Calculated properties

Crystal; Space group; System; Functional; Result
Nb2B; R3m, #160; -; MS-B86bl; calculated E_gap 0.00 eV
K6BaBr8; Fm-3m, #225; -; r2SCAN+rVV10; "E above hull 39 meV per atom; energy of cohesion 3.36 eV atom⁻¹; density 2.96 g/cm³"
Cd2HgSe3; Imm2; -; DFT (r2SCAN); formation enthalpy -0.58 eV atom⁻¹
Rb2PtTeS; Imm2, #44; -; r2SCAN+rVV10 shifted to the HSE06 gap; "long-wavelength index of refraction 2.39; ion-clamped dielectric constant 5.71; real part of the complex refractive index at 589 nm 2.62; zero-frequency electronic birefringence Δn(0) 0.667; birefringence (λ = 589 nm) 0.944; direct absorption onset at α = 1 μm⁻¹ 2.68 eV"
AgInGeTe4; I-4, #82; -; r2SCAN+rVV10; formation enthalpy -0.22 eV atom⁻¹
P31c Si3N4(10-10) on R-3m RbLaO2(10-14); -; -; r2SCAN+rVV10; "interfacial work of separation 2.06 J m⁻²; shortest interatomic distance across the interface 1.62 Å; dipole-induced potential shift at the interface 2.74 eV"
Hf3ZrCN3; Pmmm; -; MACE-MPA-0 (machine-learned potential); lowest zone-center optical phonon frequency (negative if imaginary) 104.6 cm^-1
Li2PtS2; Cmc21, #36; -; SCAN0; calculated E_gap 2.98 eV
VW2CN2; Amm2, #38; constrained to the NbW2CN2 lattice; DFT (r2SCAN); "N(E) within ~0.2 eV of EF 0.397 states/eV per atom; unscreened plasma energy averaged over polarisation directions 4.040 eV; bulk resistivity × MFP, directional mean 12.73 10⁻¹⁶ Ω m²"
Ba2MgSn3; Cm, #8; -; DFT (r2SCAN); "electric field gradient Vzz at Mg 2.29 ×10²¹ V/m²; ηQ(Mg) 0.09; abs(CQ) for Mg 11.0 MHz; frequency of the uppermost Mg NQR line 3.30 MHz"
Er2Mg3Ru; P4/mmm, #123; -; DFT (r2SCAN); "avg. Bader vol. (Er) 18.8 Å³; avg. Bader vol. (Mg) 24.5 Å³; avg. Bader vol. (Ru) 27.1 Å³"
Ba2CrHfO6; I4/mmm; -; r2SCAN+U; electron mass m* in the basal (ab) plane 0.54 m₀
Sc3AsS; Pnma; -; DFT (r2SCAN); "Sc 3d partial density of states at the Fermi level per eV per Sc atom 0.90; As 4s partial density of states at the Fermi level per eV per As atom 0.004; As 4p partial density of states at the Fermi level per eV per As atom 0.052; S 3p partial density of states at the Fermi level per eV per S atom 0.053"
YAu2Si2; I4/mmm, #139; constrained to the YCu2Si2 lattice; DFT-PBEsol; lowest zone-center optical phonon frequency (negative if imaginary) 82.41 cm^-1
Ag2ZnF8; P21/c, #14; -; DFT (r2SCAN); "highest lattice vibrational frequency 628 cm^-1; average phonon wavenumber 267 cm^-1; TD derived from the average phonon frequency 513 K; width of the largest phonon bandgap 75 cm^-1; vibrational zero-point energy 49.7 meV per atom; constant-volume specific heat capacity at 298 K 0.535 J g⁻¹ K⁻¹"
SrPdTeO6; P312, #149; -; DFT (r2SCAN); "E above hull 0.0 meV per atom; energy of cohesion 4.32 eV atom⁻¹; density 5.47 g/cm³; formation energy with SOC -1.517 eV atom⁻¹"